First-principles data

compound, space group, functional, remark, result
Si6Sn5Ge, P31m, PBE, -, conventional cell volume (Z = 1) 324.7 Å³
PtGa, P213, r²SCAN, -, conventional cell volume 119.0 Å³; number of atoms in the cell 8
Ba2AuO2I, R-3m, r²SCAN, -, conventional cell volume (hexagonal axes) 518.8 Å³; number of formula units Z 3; volume per atom 28.82 Å³
Ca2LaZn2Ga2, R-3m, r²SCAN, -, conventional cell volume (hexagonal axes) 549.4 Å³; number of atoms in the cell 21; volume per atom 26.16 Å³
Ga4C, P-43m, rev-vdW-DF2, -, cell volume V (Z = 1) 81.72 Å³
beta-quartz GeO2, -, PBEsol, -, volume of the unit cell 148.3 Å³; number of formula units Z 3
InGa2As3, I-4m2, GFN1-xTB (tight binding), -, unit-cell volume 294.6 Å³; number of formula units Z 2
Ba2Sr2Se3Te, I4/mmm, r²SCAN, -, conventional cell volume (16 atoms) 575.0 Å³
BaSrO2, R-3m, r2SCAN+rVV10, -, volume of the unit cell (hexagonal axes) 227.0 Å³; number of atoms in the cell 12
MgZnO2, P4/mmm, SCAN, -, cell volume 37.98 Å³; number of formula units Z 1; volume per atom 9.495 Å³
rutile MoO2, -, CHGNet 0.3.0 (machine-learned potential), -, cell volume (Z = 2) 73.21 Å³; volume per atom 12.20 Å³
LiSmSe2, R-3m, PET-OMat-S (machine-learned potential), -, conventional cell volume (hexagonal axes) 292.3 Å³; number of formula units Z 3
RuPS, P21/c, r2SCAN+rVV10, -, volume of the conventional unit cell (12 atoms) 181.2 Å³
GeO, P212121, r²SCAN, -, unit cell volume (Z = 8) 246.7 Å³; volume per atom 15.42 Å³
ZnZrRh, P4/nmm, r²SCAN, -, volume of the conventional unit cell 98.31 Å³; number of atoms in the cell 6
LiNiF3, Pnma, LDA, -, volume of the conventional unit cell 185.2 Å³; number of formula units Z 4
Ca2Mg2PAsI2, P2/m, PET-MAD-S 1.6+D3(BJ) (machine-learned potential), -, volume of the conventional unit cell (Z = 1) 218.7 Å³
MnBi2, P-3m1, r2SCAN+rVV10, -, conventional cell volume (3 atoms) 79.80 Å³
Mn5Co6Ge, Immm, r²SCAN, -, unit cell volume 275.3 Å³; number of atoms in the cell 24
BaSrH2Se, Cmcm, r²SCAN, -, cell volume 476.4 Å³; number of formula units Z 4; volume per atom 23.82 Å³
Tl2TcBr6, Fm-3m, r²SCAN, -, volume of the conventional unit cell 1119 Å³; number of formula units Z 4
BaCo2Ge2, I4/mmm, PBE, -, unit cell volume (Z = 2) 198.4 Å³
TeSe2, C2, LDA, doubtful: it relaxed to a cell whose proportions differ from the given one's by over 8%, volume of the conventional unit cell (6 atoms) 151.8 Å³
1T-TiSSe, -, optB88-vdW, -, unit cell volume 62.94 Å³; number of atoms in the cell 3
CaTc4P2, Cmmm, r²SCAN, -, unit cell volume (Z = 2) 220.6 Å³; volume per atom 15.76 Å³
Ir3In, Pm-3m, AM05, -, cell volume (Z = 1) 60.71 Å³
GaB3P4, P-43m, PET-MAD-S 1.6 (machine-learned potential), -, unit cell volume (8 atoms) 108.8 Å³
Sn2PbSi, R3m, LDA, -, "conventional cell volume (hexagonal axes, 12 atoms) 373.7 Å³"
Hg2Zn3Se5, C2, r2SCAN+rVV10, -, unit cell volume 495.6 Å³; number of atoms in the cell 20; volume per atom 24.78 Å³
MnFe4F15, C2/c, r2SCAN+U, -, cell volume (Z = 4) 1023 Å³
La2TaNb3Ir4, C222, r²SCAN, -, cell volume 425.3 Å³; number of atoms in the cell 20; volume per atom 21.27 Å³
NiTi, Pnma, PBEsol, -, unit cell volume (8 atoms) 104.9 Å³; volume per atom 13.11 Å³